First-principles data

melt-quenched amorphous gallium zinc oxide (Zn/(Ga+Zn) = 0.24) by r2SCAN+rVV10 (remark: a learned potential made the glass) -> vibrational entropy at 300 K 2.43 k_B per atom, zero-point energy 68.7 meV/atom
melt-quenched amorphous Sn-Zn-In-O (cation ratio Sn:Zn:In = 49:26:25) by r2SCAN+rVV10 (remark: a learned potential made the glass) -> vibrational entropy at 300 K 2.56 k_B per atom, zero-point energy 64.3 meV/atom
melt-quenched amorphous Si$_{0.408}$C$_{0.592}$:H (29 at.% H, 2.321 g/cm3) by r2SCAN+rVV10 (remark: a learned potential made the glass) -> vibrational entropy at 300 K 0.950 k_B per atom, zero-point energy 163 meV/atom
a-Fe–B–C (67 at.% Fe, 28 at.% B and 5 at.% C) by r²SCAN (remark: a learned potential made the glass) -> vibrational entropy at 300 K 2.63 k_B per atom, zero-point energy 57.8 meV/atom
melt-quenched amorphous In–Ge–Te (20 at.% In, 17 at.% Ge and 63 at.% Te) by r2SCAN+rVV10 (remark: a learned potential made the glass) -> vibrational entropy at 300 K 5.76 k_B per atom, zero-point energy 19.1 meV/atom
amorphous Nb51Ta17Ti12Te20 oxide by r2SCAN+rVV10 (remark: a learned potential made the glass) -> vibrational entropy at 300 K 2.41 k_B per atom, zero-point energy 70.6 meV/atom
amorphous Co70P17C7B6 by r²SCAN (remark: a learned potential made the glass) -> vibrational entropy at 300 K 3.04 k_B per atom, zero-point energy 48.5 meV/atom
a-Mo–Co (77 at.% Mo and 23 at.% Co) by r²SCAN (remark: a learned potential made the glass; some cells are partly ordered) -> vibrational entropy at 300 K 3.99 k_B per atom, zero-point energy 31.3 meV/atom
amorphous In53Ge22Zn13Al12 oxide by r2SCAN+rVV10 (remark: a learned potential made the glass) -> vibrational entropy at 300 K 2.48 k_B per atom, zero-point energy 68.3 meV/atom
melt-quenched amorphous Ge–P–Se–S (39 at.% Ge, 12 at.% P, 27 at.% Se and 22 at.% S) by r2SCAN+rVV10 (remark: a learned potential made the glass) -> vibrational entropy at 300 K 4.20 k_B per atom, zero-point energy 34.5 meV/atom
melt-quenched amorphous As–Te (23 at.% As and 77 at.% Te) by r2SCAN+rVV10 (remark: a learned potential made the glass) -> vibrational entropy at 300 K 5.94 k_B per atom, zero-point energy 18.4 meV/atom
melt-quenched amorphous AlSiYO$_{x}$ (Al:Si:Y = 43:34:23) by r2SCAN+rVV10 (remark: a learned potential made the glass) -> vibrational entropy at 300 K 1.84 k_B per atom, zero-point energy 89.5 meV/atom